DFT results

r²SCAN+U predicts that o-thulium manganite has a total magnetic moment μ_tot excluding 4f electrons of 4 μB per formula unit and a non-4f contribution to the magnetisation of 0.85 T.